[phonons at Γ and the response to a field (r²SCAN+rVV10)] Cs2 Pt1 S2 in Immm, #71: εs (AMSET input) = 8.6, effective energy of the polar optical phonons = 15 meV
[phonons at Γ and the response to a field (r²SCAN+rVV10)] Ga2Se3 in C2/m, temperature: 900, bands: hse06, carriers: holes, doping: 19: εs (AMSET input) = 8.2, effective energy of the polar optical phonons = 29 meV
[phonons at Γ and the response to a field (r²SCAN+rVV10)] zinc-blende beryllium polonide: εs (AMSET input) = 9.7, effective energy of the polar optical phonons = 58 meV
[phonons at Γ and the response to a field (r²SCAN)] Au3 Cu3 Se8 Ta2 in R3m, #160, temperature: 600, bands: hse06, carriers: holes, doping: 19: εs (AMSET input) = 7.5, effective energy of the polar optical phonons = 12 meV
[phonons at Γ and the response to a field (r²SCAN)] Hg1 Li2 Se4 Si1 in I-42m, #121: εs (AMSET input) = 11.5, effective energy of the polar optical phonons = 17 meV
[phonons at Γ and the response to a field (r²SCAN)] HgCd2ZnSb4 in P21, temperature: 600, bands: hse06, carriers: holes, doping: 19: εs (AMSET input) = 35.3, effective energy of the polar optical phonons = 10 meV
[phonons at Γ and the response to a field (r²SCAN+rVV10)] Al1 Cs1 Sb4 in Pnma, #62, temperature: 600, bands: hse06, carriers: electrons, doping: 19: εs (AMSET input) = 11.3, effective energy of the polar optical phonons = 13 meV
[phonons at Γ and the response to a field (r²SCAN+rVV10)] GeSi2 in R-3, temperature: 600, bands: hse06, carriers: electrons, doping: 21: εs (AMSET input) = 18.1, effective energy of the polar optical phonons = 24 meV